Simulation summary

La2MnSbO7 (space group Imma)
functional: r2SCAN+U
volumetric mass density: 6.34 g/cm3

KNaSn₂Bi₂ (space group No. 99)
functional: PBEsol
lowest optical-branch frequency at the BZ center (negative for an imaginary mode): 34.84 cm⁻¹

Pt₂Ag₂Au₃ (space group No. 12)
functional: r²SCAN
reflectivity at 450 nm: 54 %
reflectivity at 550 nm: 59 %
reflectivity at 633 nm: 63 %
reflectivity at 650 nm: 63 %

SrMgAsF (space group No. 129)
functional: r²SCAN
√⟨u²⟩ per Cartesian component for Sr at 0 K: 0.044 Å
√⟨u²⟩ per Cartesian component for Mg at 0 K: 0.056 Å
√⟨u²⟩ per Cartesian component for As at 0 K: 0.043 Å
√⟨u²⟩ per Cartesian component for F at 0 K: 0.064 Å

ZrTaN₃ (space group No. 62)
functional: r²SCAN
V_zz at the Zr nucleus: -10.3 ×10²¹ V/m²
EFG asymmetry parameter η at the Zr site: 0.43
Zr quadrupolar coupling magnitude: 44.0 MHz
highest ν_NQR(Zr): 12.8 MHz
V_zz at the Ta nucleus: 21.8 ×10²¹ V/m²
EFG asymmetry parameter η at the Ta site: 0.91

Mn₄GeS₈ (space group No. 22)
functional: r²SCAN
m_dh*: 4.2 m_0
N_v at room temperature: 2.1e+20 per cm³
energy separation to the next valence band of the same spin: 0.51 eV

Cu₃VO₅ (space group No. 12)
functional: r2SCAN+U
remark: the magnetic order is undecided
net magnetization: 0.0 μB/atom

Se (selenium) (space group No. 5)
functional: PBEsol
Voigt–Reuss–Hill shear modulus: 19.78 GPa
Hill-averaged Young's modulus: 48.39 GPa
highest zone-center phonon frequency of the computed cell: 218.7 cm⁻¹
polycrystalline Poisson's ratio ν (Hill average): 0.223
longitudinal sound velocity v_l (polycrystalline): 3.190 km s⁻¹
transverse sound velocity v_t of the polycrystalline aggregate: 1.905 km s⁻¹
measured: Se (amorphous): Young's modulus = 9.62 GPa, Poisson's ratio = 0.331 (298 K), longitudinal speed of sound = 1.84 km/s (ultrasonic), transverse speed of sound = 0.96 km/s (290 K); Se (trigonal, P3121): shear modulus = 9.2 GPa (isotropic value for single-crystal data)